First-principles data

Al₂CuYb (space group R3̄m) by r²SCAN → hull distance 8 meV per atom, atomization energy per atom 3.70 eV/atom, total DOS at the Fermi energy 0.67 per eV per atom, unrenormalised electronic heat capacity coefficient 6.36 mJ/(mol K²), volumetric mass density 6.81 g/cm³, E_form (SOC) -0.442 eV/atom
Ir₉Rh₂Co (space group P4/mmm) by r²SCAN → hull distance 25 meV per atom, atomization energy per atom 6.63 eV/atom, total DOS at the Fermi energy 0.95 per eV per atom, unrenormalised electronic heat capacity coefficient 26.8 mJ/(mol K²), volumetric mass density 19.86 g/cm³, E_form (SOC) -0.003 eV/atom
Sc₆Te₃Se₂S (space group C2/m) by r²SCAN → hull distance 38 meV per atom, atomization energy per atom 4.87 eV/atom, total DOS at the Fermi energy 0.13 per eV per atom, unrenormalised electronic heat capacity coefficient 3.6 mJ/(mol K²), volumetric mass density 5.20 g/cm³, E_form (SOC) -1.617 eV/atom
Co2PdPtGe2 (space group P4mm) by r²SCAN → hull distance 115 meV per atom, atomization energy per atom 4.70 eV/atom, total DOS at the Fermi energy 0.27 per eV per atom, unrenormalised electronic heat capacity coefficient 3.78 mJ/(mol K²), volumetric mass density 11.39 g/cm³, E_form (SOC) -0.185 eV/atom
Sc4Rh3Ga (space group P4/mmm) by r²SCAN → hull distance 11 meV per atom, atomization energy per atom 5.37 eV/atom, total DOS at the Fermi energy 0.34 per eV per atom, unrenormalised electronic heat capacity coefficient 6.40 mJ/(mol K²), volumetric mass density 6.78 g/cm³
Ir₂Co₃Nb₃ (space group Pmmm) by r²SCAN → hull distance 81 meV per atom, atomization energy per atom 6.23 eV/atom, total DOS at the Fermi energy 0.67 per eV per atom, unrenormalised electronic heat capacity coefficient 12.64 mJ/(mol K²), volumetric mass density 12.31 g/cm³, E_form (SOC) -0.265 eV/atom
VTc2Se4 (space group P1) by r²SCAN → hull distance 0.0 meV per atom, atomization energy per atom 4.63 eV/atom, total DOS at the Fermi energy 0.08 per eV per atom, unrenormalised electronic heat capacity coefficient 1.33 mJ/(mol K²), volumetric mass density 6.33 g/cm³
CuMgLa₆ (space group I4/mmm) by r²SCAN → hull distance 59 meV per atom, atomization energy per atom 3.67 eV/atom, total DOS at the Fermi energy 1.01 per eV per atom, unrenormalised electronic heat capacity coefficient 19.04 mJ/(mol K²), volumetric mass density 5.77 g/cm³
Ir₂RhHf (space group P4/mmm) by r²SCAN → hull distance 0.0 meV per atom, atomization energy per atom 7.34 eV/atom, total DOS at the Fermi energy 0.68 per eV per atom, unrenormalised electronic heat capacity coefficient 6.44 mJ/(mol K²), volumetric mass density 18.17 g/cm³, E_form (SOC) -0.831 eV/atom
SrZn3Al2 (space group Cmcm) by r²SCAN → hull distance 60 meV per atom, atomization energy per atom 2.47 eV/atom, total DOS at the Fermi energy 0.23 per eV per atom, unrenormalised electronic heat capacity coefficient 3.24 mJ/(mol K²), volumetric mass density 4.79 g/cm³
InPd₂La (space group Pmma) by r²SCAN → hull distance 15 meV per atom, atomization energy per atom 4.47 eV/atom, total DOS at the Fermi energy 0.39 per eV per atom, unrenormalised electronic heat capacity coefficient 3.68 mJ/(mol K²), volumetric mass density 8.74 g/cm³
AuRh₃La₂Ge₄ (space group P4̄m2) by r²SCAN → hull distance 57 meV per atom, atomization energy per atom 5.15 eV/atom, total DOS at the Fermi energy 0.60 per eV per atom, unrenormalised electronic heat capacity coefficient 14.0 mJ/(mol K²), volumetric mass density 9.29 g/cm³, E_form (SOC) -0.845 eV/atom